La2Ir4Sn3Sb (P-4m2) by DFT-r2SCAN → Sb 5p orbital occupancy per atom 3.2, normalized first moment of the occupied Sb 5p projected density of states about EF -4.23 eV
AcFeN2 (P3121) by DFT-r2SCAN → spacing between the uppermost valence band and the next one of like spin 0.00 eV
Cs2ReO2F4 (C2/m) by r2SCAN shifted to the HSE06 gap → direct absorption onset at α = 1 μm⁻¹ 4.01 eV, calculated absorption edge offset above Eg 0.68 eV, direct absorption onset at α = 10 μm⁻¹ 5.78 eV, absorption coefficient at 589 nm from direct transitions 0.00 per μm, theoretical maximum power conversion efficiency of a 0.5 μm thick solar cell from direct absorption 0.0 %
ZrSn2Se6 (P-3m1) by rVV10 → softest optical mode frequency at q = 0 (negative if unstable) 19.05 cm-1
CoInTeO6 (P312) by r2SCAN+U shifted to the HSE06 gap → direct absorption onset at α = 1 μm⁻¹ 4.08 eV, calculated absorption edge offset above Eg 0.68 eV, direct absorption onset at α = 10 μm⁻¹ 4.38 eV, absorption coefficient at 589 nm from direct transitions 0.00 per μm, theoretical maximum power conversion efficiency of a 0.5 μm thick solar cell from direct absorption 0.1 %
C2H6O6P2Pu (P21/c) by r2SCAN+rVV10 → 11 component of the elastic stiffness tensor in Voigt notation 31.1 GPa, 12 component of the elastic stiffness tensor in Voigt notation 9.0 GPa, 13 component of the elastic stiffness tensor in Voigt notation 15.7 GPa, 22 component of the elastic stiffness tensor in Voigt notation 37.8 GPa, 23 component of the elastic stiffness tensor in Voigt notation 13.4 GPa, 33 component of the elastic stiffness tensor in Voigt notation 37.8 GPa
Ca2MnIr3Ge4 (P-4m2), neutral missing Mn atom, μ_Mn at the Mn-rich limit by DFT-r2SCAN → formation energy of the unrelaxed defect 1.52 eV, change in net magnetic moment 2.9 μ_B
MnFeAs4 (P2/m) by DFT-r2SCAN (remark: doubtful: it relaxed to a cell whose proportions differ from the given one's by over 8%) → magnetic moment per atom 0.3 μB/atom
SrPdRuO6 (P312), 99Ru Mössbauer parameters by DFT-r2SCAN → isomeric shift of ruthenium referred to Ru metal 0.27 mm/s, Ru quadrupole interaction eQV_zz 0.49 mm/s, Vzz(Ru) 6.32 ×10²¹ V/m², (Vxx − Vyy)/Vzz at the Ru site 0.75
Al5P4Sb (Imm2) by GFN1-xTB (tight binding) → mean atomic volume 22 Å3/atom
Ba3DyRu2O9 (P63/mmc) by DFT-r2SCAN → 11 component of the elastic stiffness tensor in Voigt notation 217 GPa, 12 component of the elastic stiffness tensor in Voigt notation 81.4 GPa, 13 component of the elastic stiffness tensor in Voigt notation 91.7 GPa, 33 component of the elastic stiffness tensor in Voigt notation 229 GPa, 44 component of the elastic stiffness tensor in Voigt notation 43.7 GPa
BaSr2F (Fd-3m) by r2SCAN+rVV10 → E_coh per atom 3.30 eV/atom, ρ_calc 3.02 g/cm^3
MnIn2Cr2S6 (C2/m) by DFT-r2SCAN → Mn root mean square displacement (1D RMSD) at 298 K 0.103 Å, In root mean square displacement (1D RMSD) at 298 K 0.096 Å, Cr root mean square displacement (1D RMSD) at 298 K 0.082 Å, S root mean square displacement (1D RMSD) at 298 K 0.090 Å
RbAsS6 (P21/m) by r2SCAN+rVV10 → ρ_calc 2.66 g/cm^3, energy above the lowest-energy combination of other phases 45 meV per atom, E_coh per atom 3.15 eV/atom
RaAuSeF (P4/nmm), under biaxial strain of -1.5% in the (110) plane by DFT-r2SCAN → elastic strain energy 1.623 meV per atom, avg. in-plane stress (+ = tension) -0.744 GPa
MnZnB (Cmcm) by DFT-r2SCAN → maximum local spin magnetic moment μ_spin within a sphere 2.89 μ_B
MnGaAl2 (P42/mnm) by Meep, on r2SCAN → ER of the wire-grid polarizer (WGP) at 365 nm 49.7 dB, 365 nm transmittance as a wire-grid polarizer 60 %
Mg4In5Ga (P4/mmm) by DFT-r2SCAN → Im ε_inter at ħω = 3 eV 6.9, Im ε_inter at ħω = 5 eV 1.2
C24H16Au2N8Pt (P-1) by r2SCAN+rVV10 → C–H nearest-neighbor distance 1.08 Å, C–N nearest-neighbor distance 1.16 Å, Au–C nearest-neighbor distance 1.98 Å, Pt–N nearest-neighbor distance 2.02 Å
LiTlCuF6 (P-31c) by DFT-r2SCAN → ab-plane effective electron mass 6.6 m_0, electron m* (∥ c) 16 m_0
RbLiTeO3·2H2O (P1) by DFT-r2SCAN → mean atomic volume 13 Å3/atom
ZrRhAl5 (P4/mmm), under biaxial strain of -1.6% in the (100) plane by DFT-PBEsol → N(E) within ~0.2 eV of EF 0.326 states/eV per atom, elastic strain energy 7.967 meV per atom, avg. in-plane stress (+ = tension) -4.742 GPa
ScAlWO6 (P-31c), CB electrons by HSE06 + spin-orbit coupling → Seebeck coefficient at 600 K and a carrier concentration of 1e+18 cm⁻³ -724 μV/K, Seebeck coefficient at 600 K and a carrier concentration of 1e+19 cm⁻³ -526 μV/K, Seebeck coefficient at 600 K and a carrier concentration of 1e+20 cm⁻³ -330 μV/K, Seebeck coefficient at 600 K and a carrier concentration of 1e+21 cm⁻³ -145 μV/K
K3BS3 (P21/c) by r2SCAN+rVV10 → B0 21 GPa
Ba2PdZn3Ge4 (P-4m2) by DFT-r2SCAN → enthalpy of formation -0.5 eV/atom
RhPt2Sn4 (R-3m) by DFT-r2SCAN → DOS at EF with SOC 0.34 per eV per atom
SrZr0.75Ti0.25O3/Ca0.5Pb0.5SnO3 on SrZr0.75Ti0.25O3(001) by a dielectric-dependent hybrid + spin-orbit coupling (remark: this method failed a lab check: barrier for electrons) → conduction band offset of Ca0.5Pb0.5SnO3 with respect to SrZr0.75Ti0.25O3 -0.512 eV
CaAgTl (P-6m2) by DFT-r2SCAN → Ag 4d orbital occupancy per atom 9.9, normalized first moment of the occupied Ag 4d projected density of states about EF -4.76 eV, Tl 6s orbital occupancy per atom 1.6, normalized first moment of the occupied Tl 6s projected density of states about EF -6.71 eV, Tl 6p orbital occupancy per atom 2.9, normalized first moment of the occupied Tl 6p projected density of states about EF -1.68 eV
cubic vacancy-ordered double perovskite rubidium hexaiodostannate by HSE06 + spin-orbit coupling → electrical conductivity per relaxation time σ/τ of the undoped material at 300 K 2.9e-05 ×10¹⁸ per Ω m s, electrical conductivity per relaxation time σ/τ of the undoped material at 600 K 0.019 ×10¹⁸ per Ω m s, electrical conductivity per relaxation time σ/τ of the undoped material at 900 K 0.22 ×10¹⁸ per Ω m s
SrWON2 (P1), C-for-N substitution, Wyckoff position 1a at (1.0, 0.03, 0.5), chemical potentials set by the host's decomposition phases by r2SCAN with HSE06 band edges → formation energy (charge 0, Fermi level at VBM) 3.19 eV, formation energy (charge -1, Fermi level at VBM) 3.89 eV
Ag7Sn (Fm-3m), under biaxial strain of +1.5% in the (111) plane by GFN1-xTB (tight binding) → softest optical mode frequency at q = 0 (negative if unstable) 62.19 cm-1
TiNbO4 (Pc) by r2SCAN+U → maximum local magnetic moment 0.65 μ_B, saturation magnetic polarisation Js 0.00 T, lowest energy among non-FM spin configurations, referenced to FM -4.7 meV per magnetic atom